rock-salt InP (Fm-3m) by WC → unit cell volume 164.2 Å³, number of atoms in the cell 8
LuSc3CS3 (Amm2) by PET-OMAD-S (machine-learned potential) → unit cell volume 263.2 Å³, number of formula units Z 2